Within r2SCAN+rVV10, Zn4Sn2SeS3Cl8 (P2/c) is found to have a volume of the conventional unit cell of 894.2 Å³ and a number of atoms in the cell of 36.
Within r2SCAN+rVV10, CsAc2CuSe6 (C2/m) is found to have a unit cell volume (Z = 4) of 1250 Å³.